PbZr3O7 (P21/m, monoclinic), electrons; r2SCAN + spin-orbit coupling; highest power factor over relaxation time (300 K): 4.3 ×10¹⁰ W/(m K² s); highest power factor over relaxation time (600 K): 8.3 ×10¹⁰ W/(m K² s); highest power factor over relaxation time (900 K): 11 ×10¹⁰ W/(m K² s)